amorphous (Y₂O₃)₀.₂₂₇(HfO₂)₀.₄₃₈(Al₂O₃)₀.₁₉₅(La₂O₃)₀.₁₄₁ was studied in r2SCAN (remark: a learned potential made the glass), where its static relative permittivity equals 18.961. amorphous Si₀.₆₁B₀.₃₉O₁.₀₅₈N₀.₄₉₈ was studied in r2SCAN (remark: a learned potential made the glass), where its static relative permittivity equals 4.572. amorphous Ge₄₀Te₄₅Se₁₅ (at.%) was studied in r2SCAN (remark: a learned potential made the glass), where its static relative permittivity equals 21.611. amorphous Si44Se56 was studied in r2SCAN (remark: a learned potential made the glass), where its static relative permittivity equals 6.974. Within r2SCAN, amorphous Ti88Nb12 oxide (remark: a learned potential made the glass) is found to have a static relative permittivity of 32.398. Within r2SCAN, amorphous Ti71Nb24La5 oxide (remark: a learned potential made the glass) is found to have a static relative permittivity of 30.550. amorphous Ge₁₃Te₃₀Se₄₇S₁₀ (at.%) was studied in r2SCAN (remark: a learned potential made the glass), where its static relative permittivity equals 15.614. Within r2SCAN, amorphous Sn43In25Ge21Ga11 oxide (remark: a learned potential made the glass) is found to have a static relative permittivity of 13.666. amorphous In₁₁Si₃₁Te₅₈ (at.%) was studied in r2SCAN (remark: a learned potential made the glass), where its static relative permittivity equals 12.122. amorphous Sb29Ge21S50 was studied in r2SCAN (remark: a learned potential made the glass), where its static relative permittivity equals 17.117. Within r2SCAN, aluminum silicon boron oxide glass (Al0.62Si0.2B0.18O1.6) (remark: a learned potential made the glass) is found to have a static relative permittivity of 5.774. Within r2SCAN, amorphous In58Ga19Sn16Ge7 oxide (remark: a learned potential made the glass) is found to have a static relative permittivity of 14.502. amorphous (Y₂O₃)₀.₂₂₃(TiO₂)₀.₃₇₈(SiO₂)₀.₂₇(Ta₂O₅)₀.₁₂₈ was studied in r2SCAN (remark: a learned potential made the glass), where its static relative permittivity equals 17.358. amorphous (SiO₂)₀.₅₇₉(Al₂O₃)₀.₁₆₄(B₂O₃)₀.₁₅₁(ZnO)₀.₁₀₅ was studied in r2SCAN (remark: a learned potential made the glass), where its static relative permittivity equals 5.166. Within r2SCAN, amorphous (In₂O₃)₀.₂₈₉(Ga₂O₃)₀.₂₇₃(SnO₂)₀.₄₃₈ (remark: a learned potential made the glass) is found to have a static relative permittivity of 14.270. Within r2SCAN, amorphous Si89Na11 oxide (remark: a learned potential made the glass) is found to have a static relative permittivity of 4.440.